Calculated properties

compound  symmetry  theory  remark  result  measured
ThBeAlSi2  P3m1  r²SCAN  -  density 5.47 g/cm³; cohesive energy 4.80 eV/atom; states at Fermi level 0.367 per eV per atom  -
Ba5CaC12O12N12  R-3  r2SCAN+rVV10  -  density 3.78 g/cm³; energy above competing phases 1 meV/atom; cohesive energy 6.12 eV/atom  -
W8Os2C9  R-3m  r²SCAN  -  density 16.24 g/cm³; cohesive energy 7.86 eV/atom; states at Fermi level 0.20 per eV per atom  -
Fe2O3  C2/m  PBE+U  -  density 4.64 g/cm³  Fe2O3 (hematite, R-3c): density 5.26 g/cm³ (specific gravity)
GaRh3Te6  P-31m  r²SCAN  -  density 7.99 g/cm³; energy above competing phases 115 meV/atom; cohesive energy 3.65 eV/atom; states at Fermi level 0.37 per eV per atom  -
Th3P4-type Th3Sb4  -  r²SCAN  -  density 9.27 g/cm³; energy above competing phases -88 meV/atom; cohesive energy 5.11 eV/atom  -
Au3TeI  P21/m  r2SCAN+rVV10  -  density 9.30 g/cm³; energy above competing phases 112 meV/atom; cohesive energy 3.04 eV/atom  -
Be16C3N7  R-3m  r²SCAN  -  density 2.59 g/cm³; energy above competing phases 79 meV/atom; cohesive energy 5.34 eV/atom; states at Fermi level 0.06 per eV per atom  -
Pb2MgTeO6  R-3  r2SCAN+rVV10  -  density 8.71 g/cm³; energy above competing phases -15 meV/atom; cohesive energy 4.45 eV/atom  -
SrP4O11  P2  r²SCAN  -  density 3.04 g/cm³; cohesive energy 5.32 eV/atom  -
Pd2Sb  I4/mmm  r²SCAN  -  density 10.34 g/cm³; energy above competing phases 82 meV/atom; cohesive energy 3.95 eV/atom; states at Fermi level 0.49 per eV per atom  Pd2Sb (naldrettite, Cmc21): density 10.694 g/cm³ (calculated from X-ray cell)
CuInSnSe4  I-4  r2SCAN+rVV10  -  density 5.52 g/cm³; energy above competing phases 14 meV/atom; cohesive energy 3.49 eV/atom  CuInSnSe4 (tetragonal): density 5.7 g/cm³ (experimental)
BeW2F8  C2  r2SCAN+U  -  density 5.25 g/cm³; energy above competing phases 89 meV/atom  -
ScCoIr2B2  Cmmm  r²SCAN  -  density 11.91 g/cm³; cohesive energy 6.54 eV/atom; states at Fermi level 0.24 per eV per atom  -
SiTeS  R-3  r²SCAN  -  density 2.98 g/cm³; energy above competing phases 35 meV/atom; cohesive energy 3.69 eV/atom  -
CsCoS2  Immm  r²SCAN  -  density 3.69 g/cm³; energy above competing phases 2 meV/atom; cohesive energy 3.69 eV/atom  -
KNiHg8  Fm-3m  r²SCAN  -  density 10.28 g/cm³; energy above competing phases 115 meV/atom; cohesive energy 0.93 eV/atom; states at Fermi level 0.52 per eV per atom  -
Ag7O8  Fm-3m  r²SCAN  -  density 6.10 g/cm³; energy above competing phases 47 meV/atom; cohesive energy 2.95 eV/atom; states at Fermi level 0.50 per eV per atom  -
Mg2NiSn  P63/mmc  r²SCAN  -  density 5.18 g/cm³; energy above competing phases 31 meV/atom; cohesive energy 3.05 eV/atom; states at Fermi level 0.28 per eV per atom  -
Ir3PtSi4  Pm  r²SCAN  -  density 12.72 g/cm³; energy above competing phases -38 meV/atom; cohesive energy 6.48 eV/atom; states at Fermi level 0.20 per eV per atom  -
AgVF7  Imma  r2SCAN+U  -  density 3.44 g/cm³  -
ScRuPtAl  F-43m  r²SCAN  -  density 10.13 g/cm³; cohesive energy 5.93 eV/atom; states at Fermi level 0.081 per eV per atom  -
CsLiCdS2  P3m1  r²SCAN  -  density 3.99 g/cm³; energy above competing phases 61 meV/atom  -
KPtTaTe3  Cmcm  r²SCAN  -  density 7.90 g/cm³; cohesive energy 4.08 eV/atom; states at Fermi level 0.20 per eV per atom  -
Sc3Re  Fm-3m  GGA-PBE  -  density 6.80 g/cm³; energy above competing phases 182 meV/atom; cohesive energy 5.00 eV/atom; states at Fermi level 1.40 per eV per atom  -
CsCr3S5  C2/m  GGA-PBE  -  density 4.12 g/cm³; energy above competing phases -10 meV/atom; cohesive energy 4.01 eV/atom  -
Zr2MoWFe8  P3m1  GGA-PBEsol  doubtful  density 10.02 g/cm³; mean distance to the nearest neighbour 2.468 Å; lattice constant a 4.719 Å; lattice constant c 7.813 Å; mean distance from the Zr site to its 16 nearest neighbours 2.808 Å  -
Lu2Hf2BS3  P-3m1  GGA-PBE  -  density 9.52 g/cm³; energy above competing phases -4 meV/atom; cohesive energy 6.05 eV/atom; states at Fermi level 0.34 per eV per atom  -
K3AlSb2  Ibam  r2SCAN+rVV10  -  density 2.91 g/cm³; energy above competing phases -10 meV/atom; cohesive energy 2.58 eV/atom  -
Ga2S3  R-3c  GGA-PBEsol  -  density 4.358 g/cm³; mean distance to the nearest neighbour 2.383 Å; lattice constant a 6.126 Å; lattice constant c 16.57 Å; mean distance from the S site to its 4 nearest neighbours 2.456 Å  Ga2S3 (α): density 3.65 g/cm³
Na2MgSn  Cmcm  GGA-PBE  -  density 2.63 g/cm³; energy above competing phases 74 meV/atom; cohesive energy 1.85 eV/atom; states at Fermi level 0.15 per eV per atom  -
Cr2PtAu  P4/mmm  GGA-PBE  -  density 13.62 g/cm³; energy above competing phases 46 meV/atom; cohesive energy 4.33 eV/atom; states at Fermi level 0.68 per eV per atom  -